First-principles data

derived from a search for surface states (r²SCAN) gives Cd₂GaN₄P [I4̄, tetragonal] (remark: may differ on a face or cut of like energy) a share of the crystal's semilocal gap that the face keeps of 69 %.
derived from a search for surface states (r²SCAN+rVV10) gives Ag₂GeMgO₄ [Pc, monoclinic] (remark: may differ on a face or cut of like energy; a learned potential puts a cut that couldn't be used 0.06 J/m² lower) a share of the crystal's semilocal gap that the face keeps of 64 %.